Simulation summary

monoclinic BaHf2O5 (C2/m, #12), (001) slab, terminated by half a layer of Ba, with O beneath, from the bulk band edges / r2SCAN / surface ionisation energy 4.2 eV
monoclinic Cu2TeS3 (Cc, #9), (110) slab, Te-terminated, with S and Cu beneath, from the bulk band edges / r2SCAN / surface ionisation energy 5.2 eV
tetragonal AgCd2AlS4 (I-42m, #121), (110) slab, AgAlS2-terminated, with S beneath, from the bulk band edges / HSE06 / surface ionisation energy 6.7 eV
HfTeSe4 (P2/m), sheet, 4 layers / vdW-DF2 / surface ionisation energy 5.9 eV
rhombohedral HgIn4As4Se (R3m, #160), (11-20) slab, 6.5 Å thick layer / PBEsol / surface ionisation energy 5.0 eV
orthorhombic Ru2Ge3 (Pbcn, #60), (100) slab, terminated by half a layer of Ge, with Ge and 2 Ru beneath, from the bulk band edges / r2SCAN / surface ionisation energy 4.6 eV
BaGa4O7 (P63/m), (10-11) surface, ending in half a plane of O over Ba (out of BaO2), 2 O (out of BaO2), Ga, Ga, O, half a plane of O and Ga, from the bulk band edges / r2SCAN / surface ionisation energy 6.9 eV
cubic LaNiBi (F-43m, #216), (110) slab, 9.4 Å thick layer / HSEsol / surface ionisation energy 3.5 eV
trigonal Zn2SeS (P3m1, #156), (10-10) slab, ZnSe-terminated, with ZnS beneath, from the bulk band edges / r2SCAN / surface ionisation energy 6.1 eV
NiGaCr4Se8 (F-43m), (111) surface, ending in half a plane of Cr over Ga, from the bulk band edges / HSE06 / surface ionisation energy 5.2 eV
tetragonal K2SeCl4 (I4/mmm, #139), (101) slab / r2SCAN+rVV10 / surface ionisation energy 5.6 eV
rhombohedral BaGe7P12 (R-3, #148), (11-20) slab, Ge-terminated, with P beneath, from the bulk band edges / HSE06 / surface ionisation energy 5.1 eV